Formula	Symmetry	Functional	Result
Mn2PdS4	Fd-3m, #227	r2SCAN meta-GGA	asymmetry parameter η of the S EFG tensor 0.00; magnitude of CQ(S) 2.87 MHz; highest-frequency S NQR line 1.43 MHz
ScMgSn2	P4/mmm, #123	r2SCAN meta-GGA	asymmetry parameter η of the Sn EFG tensor 0.78